DFT results

Q: What does r2SCAN+rVV10 give for double perovskite La2FeCrO6 in R-3?
A: The magnetic moment per formula unit is 2.0 μB.

Q: What does DFT (r2SCAN) give for Ag3Sb in I41/amd?
A: The magnetic moment per formula unit is 0.00 μB.

Task: estimate the DFT (r2SCAN) result for orthorhombic Cr3Rh5 in Cmmm.
Answer: magnetic moment per formula unit 1.58 μB

Q: What does hybrid DFT (HSE06) give for tetragonal Y6Co4AgAu in I4/mmm (remark: another spin order may be lower)?
A: The magnetic moment per formula unit is 3.18 μB.

Task: estimate the r2SCAN+rVV10 result for TlSnSbO6 in P42nm.
Answer: magnetic moment per formula unit 0.00 μB

Task: estimate the LDA+U result for CuSiO3 in Pmma (remark: not the ground state).
Answer: magnetic moment per formula unit 1.0 μB

Task: estimate the DFT (r2SCAN) result for Co2Ni2CuRu2 in Pm (remark: another spin order may be lower).
Answer: magnetic moment per formula unit 6.71 μB

Task: estimate the r2SCANh result for corundum-type Mg4Ta2O9.
Answer: magnetic moment per formula unit 0.00 μB

Task: estimate the r2SCAN+rVV10 result for (BF3)(PF3) in P212121.
Answer: magnetic moment per formula unit 0.00 μB

Q: What does DFT (r2SCAN) give for rhombohedral FeCuSb in R3m?
A: The magnetic moment per formula unit is 2.77 μB.

Q: What does revTPSS give for GaMo4S8 in F-43m?
A: The magnetic moment per formula unit is 1.00 μB.

Task: estimate the DFT (PBEsol) result for HfFe2Al in Immm (remark: another spin order may be lower).
Answer: magnetic moment per formula unit 0.89 μB

Task: estimate the DFT (r2SCAN) result for perovskite GdVO3.
Answer: magnetic moment per formula unit 5.0 μB

Task: estimate the r2SCAN+U+rVV10 result for crednerite (CuMnO2).
Answer: magnetic moment per formula unit 0.00 μB

Task: estimate the DFT (r2SCAN) result for tetragonal Ti2CoCu in P4/mmm (remark: doubtful).
Answer: magnetic moment per formula unit 0.02 μB

Q: What does DFT (r2SCAN) give for Mg2CdWO6 in R3?
A: The magnetic moment per formula unit is 0.00 μB.